Simulation summary

Within rVV10, MoS4Sn [Cm, monoclinic] is found to have a density of states within about 0.2 eV of the Fermi level of 0.353 states/eV per atom, a shear modulus (Hill average) of 17.69 GPa, a Young's modulus (Hill average) of 45.68 GPa and a Poisson's ratio (Hill average) of 0.291. Within DFT-LDA, Cu2P2Zr [P-3m1, trigonal] (+4.5% strain along the [0001] axis, no transverse cell relaxation) is found to have a density of states within about 0.2 eV of the Fermi level of 0.163 states/eV per atom, an energy relative to the unstrained cell of 22.25 meV/atom and a uniaxial stress, positive in tension of 10.16 GPa. Within HISS+SOC, Al2N2Ti3V [P3m1, trigonal] is found to have a density of states within about 0.2 eV of the Fermi level of 0.350 states/eV per atom. A (101)-oriented surface of Ir2Rh [P4/mmm, tetragonal] (d_slab = 10.5 Å) was studied in SG4, where its density of states within about 0.2 eV of the Fermi level equals 1.193 states/eV per atom. Within DFT-LDA, ScFeC2 [Amm2] (+0.8% biaxial strain in the (001) plane) is found to have a density of states within about 0.2 eV of the Fermi level of 0.614 states/eV per atom, a mean Fermi velocity of 2.272 10⁵ m/s, a spin polarisation near the Fermi level of -20.81 %, a largest spin moment on one atom of 0.603 μB, a magnetocrystalline anisotropy (positive for an easy axis) of -0.003 meV/atom and a magnetocrystalline anisotropy per volume (positive for an easy axis) of -0.045 MJ/m³. Within vdW-DF, La2Ir [P-3m1] is found to have a density of states within about 0.2 eV of the Fermi level of 0.908 states/eV per atom, a mean Fermi velocity of 3.906 10⁵ m/s, a Drude plasma energy (mean over directions) of 3.636 eV, a Drude plasma energy (in the basal plane) of 3.729 eV, a Drude plasma energy (along c) of 3.442 eV and a resistivity times mean free path, ρλ (mean over directions) of 17.63 10⁻¹⁶ Ω m². Within DFT (PBEsol), a (110) film of GeRu2Ti (slab thickness of about 8 Å) is found to have a density of states within about 0.2 eV of the Fermi level of 0.562 states/eV per atom. Within DFT-LDA, CGe2SiSn4 [Amm2, orthorhombic] (-1.6% uniaxial strain parallel to [100]) is found to have a density of states within about 0.2 eV of the Fermi level of 0.145 states/eV per atom, an energy relative to the unstrained cell of 1.743 meV/atom and a uniaxial stress, positive in tension of -1.353 GPa.